Computed values

With DFT (r2SCAN), we obtain for Sc2FeSi2 (space group Immm) a formation enthalpy of -0.67 eV/atom.